Computed values

PET-OMat-S (machine-learned potential) run on Ni2ZrTiO6 (space group R3) finished: conventional cell volume (hexagonal axes) = 329.9 Å³, number of formula units Z = 3